Computed values

According to r2SCAN meta-GGA, CaBiOsO₆ (P-31c) has a Curie temperature of 275 K, a mean field temperature of 382 K, a Curie Weiss temperature of 382 K and a magnon bandwidth of 294 meV. At the r2SCAN+U level, Mg2VWO6 (P1) shows a Curie temperature of 62 K, a mean field temperature of 101 K, a Curie Weiss temperature of 83 K, a magnon bandwidth of 91 meV, a spin wave stiffness of 56 meV Å² and an exchange stiffness of 0.64 pJ/m. According to r2SCAN meta-GGA, CrRhO₄ (I4₁md) has a Curie temperature of 437 K, a mean field temperature of 588 K and a Curie Weiss temperature of 588 K. According to r2SCAN meta-GGA, CaScRuO₆ (P-31c) has a Curie temperature of 232 K, a mean field temperature of 338 K, a Curie Weiss temperature of 338 K and a magnon bandwidth of 272 meV. According to r2SCAN+U, Ba₂LaMoO₆ (P2₁/c) has a Curie temperature of 11 K, a mean field temperature of 17 K, a Curie Weiss temperature of 17 K, a magnon bandwidth of 22 meV, a spin wave stiffness of 33 meV Å² and an exchange stiffness of 0.08 pJ/m. According to r2SCAN+U, CrZrO₄ (P1) has a Curie temperature of 23 K, a mean field temperature of 52 K, a Curie Weiss temperature of 50 K, a magnon bandwidth of 36 meV, a spin wave stiffness of 17 meV Å² and an exchange stiffness of 0.21 pJ/m. At the r2SCAN+U level, NaTl₂V₃F₁₂ (R-3m) shows a Curie temperature of 12 K, a mean field temperature of 30 K, a Curie Weiss temperature of 30 K and a magnon bandwidth of 12 meV. At the r2SCAN+U level, Na₂CoGeO₄ (Pc) shows a Curie temperature of 1.2 K, a mean field temperature of 2.2 K, a Curie Weiss temperature of 2.2 K, a magnon bandwidth of 0.93 meV, a spin wave stiffness of 0.58 meV Å² and an exchange stiffness of 0.01 pJ/m.